{"compound": "HfAl3B8", "space_group": "P6/mmm", "method": "PET-OMAD-S (machine-learned potential)", "Hill shear modulus [GPa]": 116.9, "E_VRH [GPa]": 291.6, "elastic modulus C11 [GPa]": 495.6, "elastic modulus C12 [GPa]": 122.4, "elastic modulus C13 [GPa]": 32.83, "elastic modulus C33 [GPa]": 393.4}